Computed values

Formula & Symmetry & Functional & Mean Bader charge on calcium atoms [e] & Mean Bader charge on scandium atoms [e] & Mean Bader charge on selenium atoms [e] \\
\hline
Sc$_{3}$CaSe$_{4}$ & P4/mmm, tetragonal & DFT-r2SCAN & 1.42 & 1.59 & -1.55 \\